Computed values

## PtLa₃K₃O₈ (R3̄m)
r2SCAN shifted to the HSE06 gap results
refractive index at long wavelengths: 1.91
electronic permittivity: 3.64
refractive index at 589 nm: 1.96
birefringence at long wavelengths: 0.159
birefringence at 589 nm: 0.179
Abbe number: 25

## EuRa₂SbO₆ (Fm3̄m)
r2SCAN shifted to the HSE06 gap results
refractive index at long wavelengths: 1.90
electronic permittivity: 3.62
refractive index at 589 nm: 1.93
Abbe number: 34
onset of direct absorption at 1 per μm: 3.48 eV
computed onset above band gap: 0.14 eV

## pyrite-type SnO₂ (Pa3̄)
r2SCAN shifted to the HSE06 gap results
refractive index at long wavelengths: 2.07
electronic permittivity: 4.28
refractive index at 589 nm: 2.14
onset of direct absorption at 1 per μm: 2.69 eV
computed onset above band gap: 0.12 eV
onset of direct absorption at 10 per μm: 4.73 eV
observed: SnO2 (rutile, P42/mnm): refractive index 2 (approximate), electronic permittivity 3.92 (low temperature)

## NpLa₃Sr₂N₆ (C2/m)
r2SCAN shifted to the HSE06 gap results
refractive index at long wavelengths: 2.74
electronic permittivity: 7.52
refractive index at 589 nm: 2.73
birefringence at long wavelengths: 0.154
birefringence at 589 nm: 0.660
onset of direct absorption at 1 per μm: 1.39 eV

## NdYBr3 (C2/m)
r2SCAN+rVV10 shifted to the HSE06 gap results
refractive index at long wavelengths: 2.79
electronic permittivity: 7.76
refractive index at 589 nm: 2.32
birefringence at long wavelengths: 0.334
birefringence at 589 nm: 0.553
onset of direct absorption at 1 per μm: 1.22 eV

## Pb₂O₂HI (C2/m)
r2SCAN+rVV10 shifted to the HSE06 gap results
refractive index at long wavelengths: 2.15
electronic permittivity: 4.60
refractive index at 589 nm: 2.26
birefringence at long wavelengths: 0.261
birefringence at 589 nm: 0.327
Abbe number: 13

## C8H12BiCu2I5N4 (P-1)
r2SCAN+rVV10 shifted to the HSE06 gap results
refractive index at long wavelengths: 2.03
electronic permittivity: 4.14
refractive index at 589 nm: 2.14
birefringence at long wavelengths: 0.076
birefringence at 589 nm: 0.121
Abbe number: 12

## C₁₆H₂₄Cl₄N₂Pd (C2)
r2SCAN+rVV10 shifted to the HSE06 gap results
refractive index at long wavelengths: 1.71
electronic permittivity: 2.92
refractive index at 589 nm: 1.74
birefringence at long wavelengths: 0.103
birefringence at 589 nm: 0.115
Abbe number: 30

## BiSb₃Te₆ (R3m)
r2SCAN shifted to the HSE06 gap + spin-orbit coupling results
refractive index at long wavelengths: 6.81
electronic permittivity: 46.4
refractive index at 589 nm: 4.87
birefringence at long wavelengths: 1.278
birefringence at 589 nm: 1.638
onset of direct absorption at 1 per μm: 0.30 eV

## Bi₃TlLi₂S₆ (C2/m)
r2SCAN shifted to the HSE06 gap + spin-orbit coupling results
refractive index at long wavelengths: 3.56
electronic permittivity: 12.7
refractive index at 589 nm: 3.96
birefringence at long wavelengths: 0.409
birefringence at 589 nm: 0.561
onset of direct absorption at 1 per μm: 0.63 eV

## Bi₂Ba₃O₆ (P1̄)
r2SCAN shifted to the HSE06 gap results
refractive index at long wavelengths: 2.02
electronic permittivity: 4.07
refractive index at 589 nm: 2.08
birefringence at long wavelengths: 0.060
birefringence at 589 nm: 0.069
Abbe number: 21

## RuNaCsCl₆ (C2)
r2SCAN+rVV10 shifted to the HSE06 gap results
refractive index at long wavelengths: 1.79
electronic permittivity: 3.21
refractive index at 589 nm: 1.85
birefringence at long wavelengths: 0.036
birefringence at 589 nm: 0.121
onset of direct absorption at 1 per μm: 1.93 eV

## CuAg₂NaCl₆ (P1)
r2SCAN shifted to the HSE06 gap results
refractive index at long wavelengths: 2.72
electronic permittivity: 7.38
refractive index at 589 nm: 1.37
birefringence at long wavelengths: 1.105
birefringence at 589 nm: 0.841
onset of direct absorption at 1 per μm: 1.11 eV

## TlLaS₂O₈ (R3̄m)
r2SCAN shifted to the HSE06 gap results
refractive index at long wavelengths: 1.73
electronic permittivity: 2.99
refractive index at 589 nm: 1.75
birefringence at long wavelengths: 0.004
birefringence at 589 nm: 0.004
Abbe number: 63

## Al₃HoC₃ (P6₃/mmc)
r2SCAN shifted to the HSE06 gap results
refractive index at long wavelengths: 3.04
electronic permittivity: 9.26
refractive index at 589 nm: 3.69
birefringence at long wavelengths: 0.128
birefringence at 589 nm: 0.563
onset of direct absorption at 1 per μm: 1.73 eV

## MnSn₂B₂O₆ (C2/m)
r2SCAN+U+rVV10 shifted to the HSE06 gap results
refractive index at long wavelengths: 2.11
electronic permittivity: 4.46
refractive index at 589 nm: 2.24
birefringence at long wavelengths: 0.190
birefringence at 589 nm: 0.321
onset of direct absorption at 1 per μm: 2.75 eV

## VGaSe₃ (P2₁/m)
r2SCAN+rVV10 shifted to the HSE06 gap results
refractive index at long wavelengths: 3.05
electronic permittivity: 9.31
refractive index at 589 nm: 2.47
birefringence at long wavelengths: 0.156
birefringence at 589 nm: 1.326
onset of direct absorption at 1 per μm: 1.43 eV

## C2H20CdN6O12S2 (P-1)
r2SCAN+rVV10 shifted to the HSE06 gap results
refractive index at long wavelengths: 1.59
electronic permittivity: 2.51
refractive index at 589 nm: 1.60
birefringence at long wavelengths: 0.095
birefringence at 589 nm: 0.100
Abbe number: 65

## InScMnTe₃ (Cmcm)
r2SCAN+rVV10 shifted to the HSE06 gap results
refractive index at long wavelengths: 3.37
electronic permittivity: 11.4
refractive index at 589 nm: 4.53
birefringence at long wavelengths: 0.106
birefringence at 589 nm: 0.284
onset of direct absorption at 1 per μm: 1.51 eV

## Ti₂NiAg₂Se₆ (P3̄1m)
r2SCAN shifted to the HSE06 gap results
refractive index at long wavelengths: 4.13
electronic permittivity: 17.1
refractive index at 589 nm: 3.54
birefringence at long wavelengths: 0.739
birefringence at 589 nm: 0.046
onset of direct absorption at 1 per μm: 1.07 eV

## chlorothionite (K₂CuSO₄Cl₂)
r2SCAN shifted to the HSE06 gap results
refractive index at long wavelengths: 1.59
electronic permittivity: 2.52
refractive index at 589 nm: 1.61
birefringence at long wavelengths: 0.095
birefringence at 589 nm: 0.111
Abbe number: 42

## Gd₂Te₄O₁₁ (C2/c)
r2SCAN shifted to the HSE06 gap results
refractive index at long wavelengths: 2.09
electronic permittivity: 4.36
refractive index at 589 nm: 2.14
birefringence at long wavelengths: 0.226
birefringence at 589 nm: 0.252
Abbe number: 27

## PaPbLi₂Br₈ (P1̄)
r2SCAN+rVV10 shifted to the HSE06 gap results
refractive index at long wavelengths: 1.84
electronic permittivity: 3.38
refractive index at 589 nm: 1.88
birefringence at long wavelengths: 0.070
birefringence at 589 nm: 0.077
Abbe number: 33

## Cu3(SeO3)2Cl2 (P-1)
r2SCAN shifted to the HSE06 gap results
refractive index at long wavelengths: 1.96
electronic permittivity: 3.86
refractive index at 589 nm: 2.04
birefringence at long wavelengths: 0.253
birefringence at 589 nm: 0.307
Abbe number: 14